DFT results

DFT (r2SCAN) predicts that Sr2Na2TeO6 (space group No. 12) has a theoretical band gap of 2.9 eV.